crystal; space group; method; largest long-lived d-shell local moment in the paramagnetic state [μ_B]; largest unscreened (instantaneous) d-shell local moment [μ_B]; mass enhancement factor
RuCo2AlC; P4/mmm; PBEsol+DMFT; 0.313; 1.478; 1.637